r²SCAN gives Ti2Ru4SnSi in P4/mmm a calculated energy band gap of 0.10 eV.